First-principles data

K₄GaI₅ (I4) / r²SCAN / unit cell volume: 864.2 Å³ / number of formula units Z: 2
Ba₆Bi₃N₂ (I4/mmm) / r²SCAN / cell volume (Z = 2): 830.5 Å³
Zr₂TeSe (P2₁/m) / GGA-PBEsol / unit cell volume: 170.9 Å³ / number of formula units Z: 2 / volume per atom: 21.37 Å³
In₅P₂Sb₃ (Immm) / SevenNet-0 (machine-learned potential) / cell volume V: 518.8 Å³ / number of formula units Z: 2
BaSBr (Immm) / r²SCAN / volume of the conventional unit cell: 427.1 Å³ / number of atoms in the cell: 12
CaGa₂P₂O₇ (R32) / HSE06 / cell volume V (hexagonal axes): 534.1 Å³ / number of formula units Z: 3
(S₁₂)(CO₂) (R3̄m) / r2SCAN+rVV10 / volume of the conventional unit cell (hexagonal axes): 1111 Å³ / number of atoms in the cell: 45
Au₅GaSb (P4/mmm) / r²SCAN / volume of the unit cell: 137.0 Å³ / number of formula units Z: 1
KAuSe (Cmcm) / r²SCAN / unit cell volume (Z = 4): 360.2 Å³ / volume per atom: 30.02 Å³
BiTeBr (Pnma) / rVV10 / unit-cell volume: 411.7 Å³ / number of atoms in the cell: 12
titanium orthosilicate (P3̄m1) / GGA-PBE / unit cell volume: 249.3 Å³ / number of formula units Z: 2
HfNbC₂ (P4/mmm) / r²SCAN / unit-cell volume (Z = 1): 47.17 Å³